Ga2BP3 (I-4m2) | PET-OMAD-S (machine-learned potential) | unit cell volume: 202.7 Å³ | number of formula units Z: 2 | volume per atom: 16.89 Å³
titanium tantalum germanide (TiTaGe) (I4/mmm) | r2SCAN | conventional cell volume (Z = 4): 204.2 Å³
zinc-blende ZnS (F-43m) | PBEsol | volume of the conventional unit cell (Z = 4): 153.2 Å³
GeCH6 (R3) | r2SCAN+D4 | volume of the conventional unit cell (hexagonal axes): 275.5 Å³ | number of atoms in the cell: 24 | volume per atom: 11.48 Å³
ordered Sc0.5In0.5N (P4/mmm) | PBEsol | conventional cell volume: 47.68 Å³ | number of atoms in the cell: 4
Fe5Zr2SiB2 (Pm) | r2SCAN | volume of the unit cell (Z = 2): 230.0 Å³ | volume per atom: 11.50 Å³
GeS (F-43m) | rev-vdW-DF2 | unit cell volume: 222.1 Å³ | number of atoms in the cell: 8 | volume per atom: 27.76 Å³
MgCa2F6 (P-31m) | PBEsol | unit cell volume: 120.4 Å³ | number of formula units Z: 1